Simulation summary

wurtzite CdSe
functional: DFT-LDA
unit cell volume (Z = 2): 110.2 Å³